Task: estimate the DFT (PBEsol) result for tetragonal Ca-Ga compound Ca5Ga (space group P4/mmm).
Answer: cell volume (Z = 1) 207.6 Å³

Q: What does r²SCAN+rVV10 give for tetragonal aluminum thiophosphate (AlPS4) (space group P-42c)?
A: The cell volume (12 atoms) is 289.1 Å³.

Task: estimate the DFT (PBEsol) result for AlCu (space group Pm-3m).
Answer: cell volume (Z = 1) 25.88 Å³ and volume per atom 12.94 Å³

Q: What does r2SCAN meta-GGA give for hexagonal Nb-Mn-Co compound Nb2Mn3Co (space group P63/mmc)?
A: The cell volume (12 atoms) is 168.0 Å³.